Simulation summary

Al$_2$GeS (I$\bar{4}$2d, #122)
functional: PBEsol
mean atomic volume: 21.8 Å³/atom

alpha-aluminum(III) oxide (R$\bar{3}$c, #167), Si–C complex (SiAl–CO)
functional: r2SCAN
remark: the host may rearrange around C_O–Si_Al(+7); C_O–Si_Al(+7) may not be converged
metastable charge-state transition level (+7/+6) referenced to the VBM: 0.37 eV

Ni2Ga2Sn (P-3m1), -1.5% biaxial strain in the (0001) plane
functional: r2SCAN+SOC
mean atomic volume: 14.9 Å³/atom

Cd3Sn2TeI4Br4 (P-3m1)
functional: r2SCAN
ε$_∞$ (r2SCAN): 6.85